| crystal | symmetry | theory | result |
|---|---|---|---|
| NbAgCu4 | F-43m, no. 216 | SevenNet-0 (machine-learned potential) | unit-cell volume 331.1 Å³; number of formula units Z 4 |
| SrSiN2 | P21/c, no. 14 | r2SCAN | unit-cell volume 220.3 Å³; number of atoms in the cell 16 |
| MnFe2TcO6 | R3, no. 146 | r2SCAN+U | unit-cell volume (hexagonal axes) 319.2 Å³; number of atoms in the cell 30 |
| Ta5VIrSb | Pmm2, no. 25 | r2SCAN | unit-cell volume (Z = 1) 137.4 Å³ |
| Cd3ZnS4 | P-43m | Stillinger-Weber (force field) | unit-cell volume 188.3 Å³; number of atoms in the cell 8 |
| TiCrAlC | P3m1, no. 156 | PBEsol | unit-cell volume (16 atoms) 193.6 Å³ |
| NiTa5Sb9 | P4/n, no. 85 | PBE | unit-cell volume 637.5 Å³; number of atoms in the cell 30 |
| ZrVSe2Te2 | P2/m, no. 10 | r2SCAN+rVV10 | unit-cell volume (Z = 1) 153.9 Å³ |
| gupeiite (Fe3Si) | - | SCAN+rVV10 | unit-cell volume 174.3 Å³; number of formula units Z 4 |
| BaOsRhP2 | I-4m2, no. 119 | r2SCAN+SOC | unit-cell volume (10 atoms) 200.6 Å³; volume per atom 20.06 Å³ |
| ZrCo3B2 | R-3m, no. 166 | r2SCAN | unit-cell volume (hexagonal axes) 542.2 Å³; number of formula units Z 9; volume per atom 10.04 Å³ |
| TiPtNi2 | P4/mmm, no. 123 | PBEsol | unit-cell volume 50.04 Å³; number of formula units Z 1 |
| CaPdAgGa | R3m, no. 160 | PET-OMAD-S (machine-learned potential) | unit-cell volume (hexagonal axes, 12 atoms) 242.4 Å³ |
| Cd4Se3S | Amm2, no. 38 | r2SCAN | unit-cell volume 469.8 Å³; number of formula units Z 2; volume per atom 29.36 Å³ |
| Ca7Cu8MgN8 | I-4m2, no. 119 | r2SCAN | unit-cell volume 708.0 Å³; number of formula units Z 2 |
| In2Ga3BAs6 | Pmm2, no. 25 | AM05 | unit-cell volume 273.8 Å³; number of atoms in the cell 12; volume per atom 22.81 Å³ |